r2SCAN+U gives F2Mn3O4 [Cm] a volume of the unit cell (Z = 4) of 375.5 Å³.

PBEsol gives α-LiMgP a volume of the unit cell (12 atoms) of 212.6 Å³.

r²SCAN predicts that AgAsCu2S4 [Pmn2_1] has a volume of the unit cell (Z = 2) of 311.5 Å³.

SevenNet-0 (machine-learned potential) predicts that BaCuO6Te [P312] has a volume of the unit cell (Z = 1) of 137.3 Å³.

r2SCANh gives O6Ta2Zn [P4_2/nmc] a volume of the unit cell of 428.4 Å³, a number of atoms in the cell of 36 and a volume per atom of 11.90 Å³.

LDA gives MgPt3 [Pm-3m] a volume of the unit cell (4 atoms) of 58.76 Å³ and a volume per atom of 14.69 Å³.

PBEsol predicts that In5O8Sr [F-43m] has a volume of the unit cell (56 atoms) of 824.3 Å³ and a volume per atom of 14.72 Å³.

PBEsol gives hawleyite (CdS) a volume of the unit cell (Z = 4) of 198.5 Å³.

PW91 gives Br2Ca [Fm-3m] a volume of the unit cell of 366.9 Å³ and a number of atoms in the cell of 12.

r²SCAN predicts that Au8Rh [I4/mmm] has a volume of the unit cell (Z = 2) of 308.3 Å³ and a volume per atom of 17.13 Å³.

r²SCAN predicts that Au2MoO6Ru [P-1] has a volume of the unit cell (Z = 4) of 516.4 Å³.

r2SCAN+U gives AgCu2F8La [I-4] a volume of the unit cell of 334.8 Å³ and a number of atoms in the cell of 24.

SevenNet-l3i5 (machine-learned potential) gives Ga2Ni4ScY [P-6m2] a volume of the unit cell of 124.2 Å³ and a number of formula units Z of 1.

r²SCAN gives NbB [R-3m] a volume of the unit cell (hexagonal axes) of 142.3 Å³ and a number of atoms in the cell of 12.

r²SCAN gives BeEuF4 [I4_1/a] a volume of the unit cell of 295.7 Å³ and a number of atoms in the cell of 24.

r2SCAN+rVV10 gives Ca2SbN3 [C2/m] a volume of the unit cell (24 atoms) of 318.2 Å³.

r²SCAN gives BaCoN [Pnma] a volume of the unit cell of 731.2 Å³ and a number of atoms in the cell of 36.

SevenNet-l3i5 (machine-learned potential) predicts that AsRbZn [P6_3/mmc] has a volume of the unit cell of 178.3 Å³ and a number of atoms in the cell of 6.

r²SCAN predicts that C2RhTi3 [P6_3/mmc] has a volume of the unit cell (Z = 2) of 142.2 Å³.

BEEF-vdW gives CoCrFeSi [F-43m] a volume of the unit cell of 176.9 Å³, a number of atoms in the cell of 16 and a volume per atom of 11.05 Å³.

OFR2 gives Mo3Ru4Ti [P-6m2] a volume of the unit cell (8 atoms) of 115.5 Å³.

PBE predicts that Cl6CsRbZr [F-43m] has a volume of the unit cell (36 atoms) of 1192 Å³.

r²SCAN gives As3Sb [Pm] (remark: doubtful: it relaxed to a cell whose proportions differ from the given one's by over 8%) a volume of the unit cell of 101.5 Å³, a number of formula units Z of 1 and a volume per atom of 25.38 Å³.

r²SCAN predicts that ClCr2N [Pna2_1] has a volume of the unit cell of 274.1 Å³, a number of formula units Z of 4 and a volume per atom of 17.13 Å³.

SevenNet-0 (machine-learned potential) predicts that Cu2HgSnSe4 [Amm2] has a volume of the unit cell (Z = 2) of 410.6 Å³ and a volume per atom of 25.66 Å³.

SevenNet-0 (machine-learned potential) predicts that GaIn2O6Sc [R3] has a volume of the unit cell (hexagonal axes) of 382.0 Å³, a number of atoms in the cell of 30 and a volume per atom of 12.73 Å³.

PBE+D3(BJ) predicts that NbS2Te2W [P3m1] has a volume of the unit cell (Z = 1) of 127.3 Å³.

HSE06 gives As4K6Mg3S12 [I-43d] a volume of the unit cell (100 atoms) of 2903 Å³.

r²SCAN predicts that Ga3IrLa2 [Fmmm] has a volume of the unit cell (48 atoms) of 1116 Å³ and a volume per atom of 23.26 Å³.

PBEsol predicts that Al2GaInO6 [P-3m1] has a volume of the unit cell of 102.4 Å³ and a number of formula units Z of 1.

PBEsol gives CoFeO6Sc2 [R3] a volume of the unit cell (hexagonal axes, Z = 3) of 308.0 Å³.

PBE gives CrMgO3 [Pm-3m] a volume of the unit cell of 51.72 Å³, a number of atoms in the cell of 5 and a volume per atom of 10.34 Å³.